DFT results

Au$_4$C$_3$ in R$\bar{3}$m, No. 166
functional: PBE+D3(BJ)
unit cell volume (hexagonal axes): 301.1 Å³
number of atoms in the cell: 21

Zn$_3$MgO$_4$ in Cm, No. 8
functional: MACE-MPA-0 (machine-learned potential)
conventional cell volume: 197.4 Å³
number of formula units Z: 2

InTl$_3$K$_2$Cl$_6$ in C2/m, No. 12
functional: r2SCAN+rVV10
unit-cell volume (24 atoms): 755.0 Å³

AuCsSe in Cmcm, No. 63
functional: DFT (r2SCAN)
unit cell volume: 442.7 Å³
number of atoms in the cell: 12

ZnLiNaS$_2$ in P3m1, No. 156
functional: SevenNet-0+D3(BJ) (machine-learned potential)
cell volume (Z = 1): 87.90 Å³

CsCl-type ErMg
functional: DFT-PBEsol
cell volume: 54.57 Å³
number of atoms in the cell: 2

WTiGe$_4$ in P4/mmm, No. 123
functional: MACE-MPA-0 (machine-learned potential)
volume of the conventional unit cell: 94.35 Å³
number of atoms in the cell: 6
volume per atom: 15.72 Å³

HgPb$_3$STe$_3$ in R3m, No. 160
functional: MACE-MPA-0 (machine-learned potential)
unit cell volume (hexagonal axes, 24 atoms): 764.8 Å³